DFT results

v2-sregTM gives GaAgPt2 [P4/mmm, tetragonal] a calculated band gap of 0.00 eV.